{"compound": "L12 Ni3Si", "system": "at 600 K", "method": "DFT (r2SCAN)", "remark": "metallic, and in good metals electrons carry most of the heat; by r2SCAN, their part is 20 W/(m K) at 300 K; the lattice part leaves out scattering by electrons, so may be too high", "lattice thermal conductivity (k_L) [W/(m K)]": 5.6, "lattice contribution to thermal conductivity in the isotopically pure limit [W/(m K)]": 5.6, "lattice thermal conductivity κ_L for 100 nm grains [W/(m K)]": 4.6, "lattice contribution to the thermal diffusivity [mm²/s]": 1.4, "constant-volume heat capacity [MJ/(m³ K)]": 3.87, "specific-heat-weighted anharmonic phonon linewidth in percent of frequency": 4.4}
{"compound": "orthorhombic Na2MnTe2", "space_group": "Ibam", "system": "at 300 K", "method": "r2SCAN+rVV10", "lattice thermal conductivity (k_L) [W/(m K)]": 1.3, "lattice contribution to thermal conductivity in the isotopically pure limit [W/(m K)]": 1.3, "lattice thermal conductivity κ_L for 100 nm grains [W/(m K)]": 0.93, "lattice contribution to the thermal diffusivity [mm²/s]": 0.94, "constant-volume heat capacity [MJ/(m³ K)]": 1.40, "specific-heat-weighted anharmonic phonon linewidth in percent of frequency": 3.7}
{"compound": "monoclinic CaSeO3", "space_group": "P21/c", "system": "at 600 K", "method": "DFT (r2SCAN)", "lattice thermal conductivity (k_L) [W/(m K)]": 1.7, "lattice contribution to thermal conductivity in the isotopically pure limit [W/(m K)]": 1.7, "lattice thermal conductivity κ_L for 100 nm grains [W/(m K)]": 1.5, "lattice contribution to the thermal diffusivity [mm²/s]": 0.62, "constant-volume heat capacity [MJ/(m³ K)]": 2.71, "specific-heat-weighted anharmonic phonon linewidth in percent of frequency": 6.0}
{"compound": "monoclinic HfMoO4", "space_group": "C2/m", "system": "at 600 K", "method": "r2SCAN+U", "lattice thermal conductivity (k_L) [W/(m K)]": 11, "lattice contribution to thermal conductivity in the isotopically pure limit [W/(m K)]": 11, "lattice thermal conductivity κ_L for 100 nm grains [W/(m K)]": 8.0, "lattice contribution to the thermal diffusivity [mm²/s]": 3.6, "constant-volume heat capacity [MJ/(m³ K)]": 3.16, "specific-heat-weighted anharmonic phonon linewidth in percent of frequency": 3.1}
{"compound": "orthorhombic CoIn2TeO8", "space_group": "Cmmm", "system": "at 300 K", "method": "r2SCAN+U", "lattice thermal conductivity (k_L) [W/(m K)]": 9.5, "lattice contribution to thermal conductivity in the isotopically pure limit [W/(m K)]": 9.6, "lattice thermal conductivity κ_L for 100 nm grains [W/(m K)]": 7.2, "lattice contribution to the thermal diffusivity [mm²/s]": 3.5, "constant-volume heat capacity [MJ/(m³ K)]": 2.72, "specific-heat-weighted anharmonic phonon linewidth in percent of frequency": 2.4}
{"compound": "In3AsTe3", "space_group": "Cm", "system": "at 600 K", "method": "r2SCAN+rVV10", "lattice thermal conductivity (k_L) [W/(m K)]": 1.0, "lattice contribution to thermal conductivity in the isotopically pure limit [W/(m K)]": 1.0, "lattice thermal conductivity κ_L for 100 nm grains [W/(m K)]": 0.84, "lattice contribution to the thermal diffusivity [mm²/s]": 0.83, "constant-volume heat capacity [MJ/(m³ K)]": 1.23, "specific-heat-weighted anharmonic phonon linewidth in percent of frequency": 4.1}
{"compound": "orthorhombic SrGaH5", "space_group": "Pnma", "system": "at 300 K", "method": "DFT (r2SCAN)", "lattice thermal conductivity (κ_l) along [100] [W/(m K)]": 1.5}
{"compound": "AgCd2GaSe4", "space_group": "I-42m", "system": "at 300 K", "method": "r2SCAN+rVV10", "lattice thermal conductivity (κ_l) along [100] [W/(m K)]": 1.6, "κ_L,b [W/(m K)]": 1.6, "c-axis phonon thermal conductivity k_ph [W/(m K)]": 1.6}
{"compound": "orthorhombic Li3AuS2", "space_group": "Ibam", "system": "at 300 K", "method": "DFT (r2SCAN)", "lattice thermal conductivity (k_L) [W/(m K)]": 3.2, "lattice contribution to thermal conductivity in the isotopically pure limit [W/(m K)]": 3.2, "lattice thermal conductivity κ_L for 100 nm grains [W/(m K)]": 2.0, "lattice contribution to the thermal diffusivity [mm²/s]": 1.5, "constant-volume heat capacity [MJ/(m³ K)]": 2.14, "specific-heat-weighted anharmonic phonon linewidth in percent of frequency": 3.5}
{"compound": "double perovskite La2CoFeO6", "space_group": "R-3", "system": "at 300 K", "method": "r2SCAN+U", "lattice thermal conductivity (k_L) [W/(m K)]": 3.2, "lattice contribution to thermal conductivity in the isotopically pure limit [W/(m K)]": 3.2, "lattice thermal conductivity κ_L for 100 nm grains [W/(m K)]": 2.8, "lattice contribution to the thermal diffusivity [mm²/s]": 1.1, "constant-volume heat capacity [MJ/(m³ K)]": 2.86, "specific-heat-weighted anharmonic phonon linewidth in percent of frequency": 2.9}
{"compound": "Zn2SiO5", "space_group": "Imm2", "system": "at 300 K", "method": "DFT (r2SCAN)", "lattice thermal conductivity (k_L) [W/(m K)]": 6.9, "lattice contribution to thermal conductivity in the isotopically pure limit [W/(m K)]": 7.0, "lattice thermal conductivity κ_L for 100 nm grains [W/(m K)]": 3.6, "lattice contribution to the thermal diffusivity [mm²/s]": 3.2, "constant-volume heat capacity [MJ/(m³ K)]": 2.15, "specific-heat-weighted anharmonic phonon linewidth in percent of frequency": 2.2}
{"compound": "orthorhombic CuZrTiO5", "space_group": "P212121", "system": "at 600 K", "method": "DFT (r2SCAN)", "lattice thermal conductivity (κ_l) along [100] [W/(m K)]": 2.6, "κ_L,b [W/(m K)]": 2.5, "c-axis phonon thermal conductivity k_ph [W/(m K)]": 1.9}